Q: What does r2SCAN give for a (20-1) slab of Ti4PtS8 in C2/m (terminated by a half layer of Pt, with 3 S beneath)?
A: The vacuum work function is 5.6 eV.